DFT results

We ran r2SCAN+U on Pb2MnAlO2(BO3)2 (space group P21/c, No. 14) and found that its unsigned on-site spin magnetic moment (Mn, w/ SOC) is 3.30 μB and its spin contribution to the total magnetic moment with SOC is 4.00 μB per formula unit.

When NaUO2F2 (space group P21/c, No. 14) is calculated with r2SCAN+U, the unsigned on-site spin magnetic moment (U, w/ SOC) is 0.84 μB.